At the EAM (force field) level, L12 Cu3Pd (uniaxial strain ε = -1% along [001]) shows a strain-induced change in total energy of 0.133 meV per atom and a uniaxial tensile stress (negative in compression) of -0.329 GPa.
At the r2SCAN+SOC level, RbLiBr2 (rubidium lithium bromide) (space group Immm) (uniaxial strain ε = +1.5% along [100]) shows a strain-induced change in total energy of 0.509 meV per atom and a uniaxial tensile stress (negative in compression) of 0.344 GPa.
At the r2SCAN+rVV10 level, Co2SbAsS2 (space group P21) (+3% strain along [001], no Poisson relaxation) shows a strain-induced change in total energy of 12.54 meV per atom and a uniaxial tensile stress (negative in compression) of 8.399 GPa.
According to DFT-r2SCAN, A15 AuV3 (space group Pm-3n) (+1.2% biaxial strain parallel to (001)) has a strain-induced change in total energy of 5.284 meV per atom and a mean biaxial stress (tension positive) of 4.884 GPa.
At the DFT-PBEsol level, Na3TeF (space group Pm-3m) (-1.6% biaxial strain in the (001) plane) shows a strain-induced change in total energy of 2.581 meV per atom and a mean biaxial stress (tension positive) of -1.220 GPa.
According to rVV10, Sb2Se2Te (space group R-3m) (-3% uniaxial strain along [11-20], other dimensions held) has a strain-induced change in total energy of 7.114 meV per atom and a uniaxial tensile stress (negative in compression) of -2.613 GPa.
According to PET-OMat-S (machine-learned potential), FeAuSb4 (iron gold antimonide) (space group P2/m) (+1.5% biaxial strain parallel to (001)) has a strain-induced change in total energy of 3.802 meV per atom and a mean biaxial stress (tension positive) of 1.686 GPa.
At the PET-MAD-S 1.6+D3(BJ) (machine-learned potential) level, Mg3Zn2O5 (magnesium zinc oxide) (space group I4/mmm) (under +3.6% shear between [001] and [100]) shows a strain-induced change in total energy of 4.624 meV per atom and a τ of 4.397 GPa.